First-principles data

Formula	Symmetry	Case	Method	Remark	Result
Mg2In2Se5	P-3m1	interstitial H, in the growth that favours it most	r2SCAN+rVV10 with HSE06 band edges	-	defect formation energy ΔH_D,q (q = +1, E_F = E_V) 0.31 eV; defect formation energy ΔH_D,q (q = -1, E_F = E_V) 2.83 eV
orthorhombic Sr₂ZnP₂	Cmc2₁	strontium self-interstitial, under the most favorable growth conditions for the defect	r2SCAN+rVV10 with HSE06 band edges	further charges may be stable	defect formation energy ΔH_D,q (q = +2, E_F = E_V) 0.65 eV; defect formation energy ΔH_D,q (q = +1, E_F = E_V) 1.81 eV; defect formation energy ΔH_D,q (q = 0, E_F = E_V) 3.06 eV
CaYCuTeSe2	Cmcm	Li on Ca's site, in the growth that favours it most	r2SCAN+rVV10 with HSE06 band edges	-	defect formation energy ΔH_D,q (q = 0, E_F = E_V) 0.82 eV; defect formation energy ΔH_D,q (q = -1, E_F = E_V) 0.85 eV
tetragonal BiAl₂S₄	P4/nnc	sulfur vacancy, under the most favorable growth conditions for the defect	r2SCAN with HSE06 band edges	-	defect formation energy ΔH_D,q (q = +2, E_F = E_V) -0.86 eV; defect formation energy ΔH_D,q (q = +1, E_F = E_V) 1.25 eV; defect formation energy ΔH_D,q (q = 0, E_F = E_V) 2.48 eV; defect formation energy ΔH_D,q (q = -1, E_F = E_V) 5.04 eV; defect formation energy ΔH_D,q (q = -2, E_F = E_V) 8.54 eV
spinel CdSc₂Se₄	-	substitutional lithium on the cadmium site, under the most favorable growth conditions for the defect	r2SCAN+rVV10 with HSE06 band edges	-	defect formation energy ΔH_D,q (q = +1, E_F = E_V) 1.26 eV; defect formation energy ΔH_D,q (q = 0, E_F = E_V) 0.90 eV; defect formation energy ΔH_D,q (q = -1, E_F = E_V) 0.95 eV
olivine-type Mg₂SnS₄	-	substitutional aluminum on the magnesium site, Wyckoff position 4a at (0, 0, 0), chemical potentials most favourable to the defect	r2SCAN with HSE06 band edges	-	defect formation energy ΔH_D,q (q = +1, E_F = E_V) -1.23 eV; defect formation energy ΔH_D,q (q = -1, E_F = E_V) 4.26 eV
B-type Sc2O3	C2/m	N on O's site, site 2a at 0 0 0, in the growth that favours it most	r2SCAN with HSE06 band edges	further charges may be stable	defect formation energy ΔH_D,q (q = +3, E_F = E_V) -1.68 eV; defect formation energy ΔH_D,q (q = +1, E_F = E_V) 1.14 eV; defect formation energy ΔH_D,q (q = 0, E_F = E_V) 2.23 eV; defect formation energy ΔH_D,q (q = -1, E_F = E_V) 3.88 eV
Ruddlesden-Popper Ba₂ZrO₄	I4/mmm	antisite zirconium on the barium sublattice, under the most favorable growth conditions for the defect	r2SCAN with HSE06 band edges	further charges may be stable	defect formation energy ΔH_D,q (q = +2, E_F = E_V) -4.87 eV; defect formation energy ΔH_D,q (q = +1, E_F = E_V) -0.60 eV; defect formation energy ΔH_D,q (q = 0, E_F = E_V) 3.88 eV